DFT results

r²SCAN+SOC run on RbTlIn2Br8 (space group I-4) finished: VB spin splitting = 54 meV, conduction band spin-splitting energy = 110 meV
revTPSS run on tetraberyllium boride (space group P4/nmm) finished: formation energy per atom = 0.00 eV atom⁻¹; vs experiment: formation enthalpy -18.8 kcal/mol (298 K)
DFT (r2SCAN) run on Ho₂Ni₂Al (space group Immm) finished: electronic DOS at the Fermi energy = 0.55 per eV per atom
r²SCAN+rVV10 run on Li₂ScNpCl₈ (space group P2/m) finished: theoretical bandgap = 1.28 eV
DFT (r2SCAN) run on Y₄PtGa₃ (space group Imm2), (011) face, outermost layer Y, subsurface Pt and, on the other side, outermost layer Y, subsurface Ga and Y finished: mean E_surf = 1.46 J/m2, mean surface stress (fxx + fyy)/2 (tension positive) = 0.3 N/m
DFT (r2SCAN) run on strontium pyroniobate (space group P1̄), (201) face finished: surface formation energy = 0.72 J/m2
DFT (r2SCAN) run on PrNiSi2 (space group Cmcm), (150) surface, no spin finished: work function Φ = 3.88 eV
r²SCAN+D3(BJ) run on Cd₂ScN (space group R3̄m) finished: formation energy per atom = 0.29 eV atom⁻¹
HSE06+SOC run on BaLaAgSe3 (space group Cmcm), holes finished: maximum power factor per unit relaxation time (PF/τ) at 300 K = 5.4 ×10¹⁰ W/(m K² s), maximum power factor per unit relaxation time (PF/τ) at 600 K = 15 ×10¹⁰ W/(m K² s), maximum power factor per unit relaxation time (PF/τ) at 900 K = 24 ×10¹⁰ W/(m K² s)
r²SCAN+D3(BJ) run on RbVP₂S₇ (space group C2), Br at the S position (site 2 of 4), 1 in every 28 substituted finished: total spin moment ms of the cell = 9 μB, largest local magnetic moment (spin contribution) = 2.221 μB
r²SCAN+rVV10 run on Zr(101̄0) [P6₃/mmc] deposited on 4H SiC(112̄0) finished: minimum interfacial distance = 2.16 Å, interfacial dipole = -0.85 eV
HSE06+SOC run on AgCuAl₂Te₄ (space group I4̄2m), electrons finished: maximum power factor per unit relaxation time (PF/τ) at 300 K = 6.0 ×10¹⁰ W/(m K² s), maximum power factor per unit relaxation time (PF/τ) at 600 K = 25 ×10¹⁰ W/(m K² s), maximum power factor per unit relaxation time (PF/τ) at 900 K = 51 ×10¹⁰ W/(m K² s)
Meep, on r²SCAN run on Zr₄InN₂ (space group Cmcm) finished: polarization contrast ratio of the wire grid at a wavelength of 365 nm = 25.6 dB, optical transmittance of the wire grid at a wavelength of 365 nm = 65 %
DFT (r2SCAN) run on h-zirconium ruthenium phosphide finished: combined compliance S11 + S12 (0 K) = 2.95 1/TPa, compliance coefficient S13 (0 K) = -1.43 1/TPa, compliance coefficient S33 (0 K) = 4.42 1/TPa
DFT (r2SCAN) run on Y₄Ni₃Ga (space group Pmm2) finished: electronic DOS at the Fermi energy = 0.62 per eV per atom
r²SCAN+rVV10 run on C₁₁H₁₆Cl₂HgN₄ (space group P1̄) finished: formation energy per atom = -0.14 eV atom⁻¹